{"compound": "LaRu2As2", "space_group": "I4/mmm", "method": "DFT-r2SCAN", "vibrational entropy (50 K) [J/(mol K)]": 25.5, "vibrational entropy (100 K) [J/(mol K)]": 67.0, "vibrational entropy (200 K) [J/(mol K)]": 134.0, "vibrational entropy (298 K) [J/(mol K)]": 179.5, "vibrational entropy (600 K) [J/(mol K)]": 263.5, "vibrational entropy (1000 K) [J/(mol K)]": 327.0}